| Crystal | Symmetry | Theory | Magnetic moment [μB/formula unit] |
|---|---|---|---|
| C1 Mg5 Sc2 Sn2 | R-3m, rhombohedral | PBEsol | 0.00 |